{"compound": "monoclinic NbMoS₃", "space_group": "P2₁/m", "method": "r2SCAN", "real part of the dielectric function at 633 nm": 9.8, "imaginary part of the dielectric function at 633 nm": 11}
{"compound": "cubic OsBe₄Si", "space_group": "F4̄3m", "method": "r2SCAN", "real part of the dielectric function at 633 nm": 22, "imaginary part of the dielectric function at 633 nm": 14}
{"compound": "La4IrAg3", "space_group": "P4/mmm", "method": "r2SCAN", "real part of the dielectric function at 633 nm": 1.7, "imaginary part of the dielectric function at 633 nm": 12}
{"compound": "Sc4MgPdZn2", "space_group": "R-3m", "method": "r2SCAN", "real part of the dielectric function at 633 nm": -0.95, "imaginary part of the dielectric function at 633 nm": 15}
{"compound": "tetragonal CaRhIrGe₂", "space_group": "I4̄m2", "method": "r2SCAN", "real part of the dielectric function at 633 nm": 2.4, "imaginary part of the dielectric function at 633 nm": 15}
{"compound": "orthorhombic PrNiGe", "space_group": "Pnma", "method": "r2SCAN", "real part of the dielectric function at 633 nm": 4.9, "imaginary part of the dielectric function at 633 nm": 15}
{"compound": "YZn4", "space_group": "I4/mmm", "method": "r2SCAN", "real part of the dielectric function at 633 nm": -9.2, "imaginary part of the dielectric function at 633 nm": 27}
{"compound": "orthorhombic Sc₂ZrP₃", "space_group": "Pnma", "method": "r2SCAN", "real part of the dielectric function at 633 nm": 7.8, "imaginary part of the dielectric function at 633 nm": 8.9}
{"compound": "tetragonal CeFe₄Al₈", "space_group": "I4/mmm", "method": "r2SCAN", "real part of the dielectric function at 633 nm": 1.9, "imaginary part of the dielectric function at 633 nm": 23}
{"compound": "cubic Mg₃Ni₆Ga₂", "space_group": "Im3̄m", "method": "r2SCAN", "real part of the dielectric function at 633 nm": -7.4, "imaginary part of the dielectric function at 633 nm": 18}
{"compound": "Sc2Mg2Ti", "space_group": "I4/mmm", "method": "r2SCAN", "real part of the dielectric function at 633 nm": -8.4, "imaginary part of the dielectric function at 633 nm": 23}
{"compound": "monoclinic La₄B₄Br₅", "space_group": "C2/m", "method": "r2SCAN+rVV10", "real part of the dielectric function at 633 nm": 7.9, "imaginary part of the dielectric function at 633 nm": 3.0}
{"compound": "tetragonal Ni₅GeB₂", "space_group": "I4/mcm", "method": "r2SCAN", "real part of the dielectric function at 633 nm": -5.1, "imaginary part of the dielectric function at 633 nm": 18}
{"compound": "tetragonal TaV₂AuN", "space_group": "P4/mmm", "method": "r2SCAN", "real part of the dielectric function at 633 nm": 7.5, "imaginary part of the dielectric function at 633 nm": 24}
{"compound": "orthorhombic ScZr₂Bi", "space_group": "Cmcm", "method": "r2SCAN", "real part of the dielectric function at 633 nm": 4.0, "imaginary part of the dielectric function at 633 nm": 16}
{"compound": "tetragonal BaSr₂CaRh", "space_group": "P4/mmm", "method": "r2SCAN", "real part of the dielectric function at 633 nm": -1.1, "imaginary part of the dielectric function at 633 nm": 11}
{"compound": "IrTe2S6", "space_group": "C2/m", "method": "r2SCAN+rVV10", "real part of the dielectric function at 633 nm": 13, "imaginary part of the dielectric function at 633 nm": 4.2}
{"compound": "cubic CuMn₄S₈", "space_group": "F4̄3m", "method": "r2SCAN", "real part of the dielectric function at 633 nm": 6.4, "imaginary part of the dielectric function at 633 nm": 11}
{"compound": "tetragonal CaPtAuAl₂", "space_group": "P4/nmm", "method": "r2SCAN", "real part of the dielectric function at 633 nm": -15, "imaginary part of the dielectric function at 633 nm": 13}
{"compound": "CaAl", "space_group": "Pbcm", "method": "r2SCAN", "real part of the dielectric function at 633 nm": -6.0, "imaginary part of the dielectric function at 633 nm": 17}
{"compound": "YRuGeSi", "space_group": "P21/m", "method": "r2SCAN", "real part of the dielectric function at 633 nm": 5.9, "imaginary part of the dielectric function at 633 nm": 13}
{"compound": "tetragonal Ti₃InGa₂", "space_group": "P4/mmm", "method": "r2SCAN", "real part of the dielectric function at 633 nm": 3.0, "imaginary part of the dielectric function at 633 nm": 17}
{"compound": "monoclinic ZrPd₆Pt₂", "space_group": "C2/m", "method": "r2SCAN", "real part of the dielectric function at 633 nm": -9.6, "imaginary part of the dielectric function at 633 nm": 23}
{"compound": "orthorhombic Pt₂HfSn", "space_group": "Cmcm", "method": "r2SCAN", "real part of the dielectric function at 633 nm": 2.7, "imaginary part of the dielectric function at 633 nm": 22}